Simulation summary

## VRbCl₃ (P6₃/mmc, #194)
hybrid DFT (HSE06) results
remark: not the ground state
theoretical band gap: 3.17 eV

## CuNa₂CsBr₄ (Cmcm, #63)
hybrid DFT (HSE06) results
theoretical band gap: 3.94 eV

## CrInO₃ (R3̄, #148)
r²SCAN+U results
theoretical band gap: 2.30 eV

## CuC₃NH₄I (P1̄, #2)
hybrid DFT (HSE06) results
theoretical band gap: 2.03 eV

## YbLa₂H₈ (Immm, #71)
hybrid DFT (HSE06) results
theoretical band gap: 0.81 eV

## antiperovskite SnBa₃O (Pm3̄m, #221), biaxial ε∥ = -1.5%, (001) plane
SCAN+rVV10 results
theoretical band gap: 0.00 eV

## PdCs₂Se₂ (Immm, #71)
hybrid DFT (HSE06) results
theoretical band gap: 1.89 eV

## (001)-oriented monoclinic lanthanum orthotantalate surface (P2₁/c, #14), 11.5 Å thick
r²SCAN+rVV10 results
theoretical band gap: 4.34 eV

## InTa₃ (P4/mmm, #123), biaxial ε∥ = +2.4%, (100) plane
DFT (PBEsol) results
theoretical band gap: 0.00 eV

## Eu2SBr2 (R-3m)
hybrid DFT (HSE06) results
theoretical band gap: 1.76 eV

## C₁₆H₁₂BrN (C2, #5)
hybrid DFT (HSE06) results
theoretical band gap: 4.73 eV

## BeSiSb₂ (Pmm2, #25)
mBJ results
theoretical band gap: 0.33 eV

## Au₉AgCu₂ (P4/mmm, #123)
DFT (r2SCAN) results
theoretical band gap: 0.00 eV

## ZrMnCsS₃ (Cmcm, #63)
hybrid DFT (HSE06) results
theoretical band gap: 0.00 eV

## chalcopyrite zinc silicon diphosphide (I4̄2d, #122)
hybrid DFT (HSE06) results
theoretical band gap: 1.98 eV
measured: band gap = 2.07 eV (chalcopyrite, 298 K, pseudodirect, possibly indirect)

## La₂O₂S (lanthanum oxysulphide) (I4/mmm, #139)
hybrid DFT (HSE06) results
theoretical band gap: 3.87 eV

## MgZnGeSiP4 (I-4)
hybrid DFT (HSE06) results
theoretical band gap: 2.09 eV

## Ga₂PdIrSr (P4/nmm, #129)
DFT (PBEsol) results
theoretical band gap: 0.00 eV

## GeSi₇C₈ (F4̄3m, #216)
r²SCAN+rVV10 results
theoretical band gap: 1.75 eV

## SnMgH₆ (R3̄, #148)
DD-PBE0 results
theoretical band gap: 2.23 eV

## GaZnMg₄ (P4/mmm, #123)
hybrid DFT (HSE06) results
theoretical band gap: 0.00 eV

## GdRbTe₂O₈ (C2/c, #15)
hybrid DFT (HSE06) results
theoretical band gap: 3.88 eV

## Pd₇Se₄ (P2₁2₁2, #18)
DFT (r2SCAN) results
theoretical band gap: 0.00 eV

## SnRbGeCl₅ (C2/c, #15)
r²SCAN+rVV10 results
theoretical band gap: 2.44 eV

## trigonal elemental selenium (P3₁21, #152), biaxial ε∥ = +1.6%, (112̄0) plane
HSE06+D3(BJ) results
theoretical band gap: 1.46 eV
measured: unstrained Se (P3121): band gap = 1.8 eV (298 K)

## VThLaN₄ (Cmcm, #63)
hybrid DFT (HSE06) results
theoretical band gap: 0.00 eV

## SnAg₄Au₅ (P3m1, #156)
HISS results
theoretical band gap: 0.00 eV

## PbGe₂SSe₂ (Imm2, #44), at 4 GPa
DFT (PBEsol) results
theoretical band gap: 0.00 eV

## RhTi₅Sb₂ (I4/mcm, #140)
DFT (r2SCAN) results
theoretical band gap: 0.00 eV

## 1:2 ordered perovskite barium magnesium tantalum oxide, at 6 GPa
hybrid DFT (HSE06) results
theoretical band gap: 4.96 eV

## Ag₂BaTe₂ (P3̄m1, #164)
hybrid DFT (HSE06) results
theoretical band gap: 1.81 eV

## KPaN2 (R-3m)
DFT (r2SCAN) results
theoretical band gap: 2.15 eV